Simulation summary

We ran PBEsol on Au$_{2}$GeSSe$_{2}$ (space group Cmc2$_{1}$) and found that its conventional cell volume is 627.9 Å³ and its number of formula units Z is 4.
We ran PBEsol on ordered Ti$_{2}$BiSb$_{2.5}$As$_{0.5}$ (space group Amm2) and found that its volume of the unit cell (24 atoms) is 504.7 Å³.
When BiN2F5 (space group Immm) is calculated with r2SCAN+rVV10, the unit cell volume (16 atoms) is 273.3 Å³.
When Co$_{7}$Ir (space group P$\bar{6}$m2) is calculated with MACE-MPA-0 (machine-learned potential), the unit cell volume is 91.47 Å³ and the number of atoms in the cell is 8.